According to PBEsol, KCaScF6 (space group #174) has a shear modulus (Hill average) of 37.67 GPa, a Young's modulus (Hill average) of 98.68 GPa, a Poisson's ratio (Hill average) of 0.310, a longitudinal speed of sound in a polycrystal of 6.135 km/s and a transverse speed of sound in a polycrystal of 3.220 km/s.
According to r2SCAN+rVV10, Cd3ZnTe4 (space group #121) has a mean Bader charge (Cd) of 0.60 e, a mean Bader charge (Zn) of 0.61 e and a mean Bader charge (Te) of -0.60 e.
At the HSE06 level, InGa5As3Sb3 (space group #156) (+2.4% isotropic strain within the (0001) plane) shows a calculated smallest direct gap of 0.191 eV, an energy relative to the unstrained cell of 12.40 meV/atom and a mean in-plane stress, positive in tension of 2.981 GPa.
At the r2SCAN level, the Magnéli phase V8O15 (1-10) surface (terminated by a half layer of O over a half layer of V, 2 O, V, a half layer of O and O) shows a moment within spheres of topmost atoms (V) of 0.52 μB.
At the r2SCAN level, K2SiO3 (space group #14) shows an electron density of states mass of 0.51 m_e, an effective density of conduction states at 300 K of 9.2e+18 per cm³, a distance to the next conduction band of 0.56 eV, a hole density of states mass of 25 m_e, an effective density of valence states at 300 K of 3.2e+21 per cm³ and a distance to the next valence band of 0.00 eV.
According to MS0, SrAs3 (space group #12) (remark: doubtful: it includes the strain energy of another functional's geometry) has an energy of formation of -0.68 eV/atom.
At the r2SCAN level, YHfP2 (space group #166) shows a mean Bader basin volume (Y) of 14.6 Å³, a mean Bader basin volume (Hf) of 13.6 Å³ and a mean Bader basin volume (P) of 26.0 Å³.
At the r2SCAN level, CaAgSi2 (space group #11) shows a density of 4.21 g/cm³, a cohesive energy of 3.90 eV/atom and a states at Fermi level of 0.176 per eV per atom.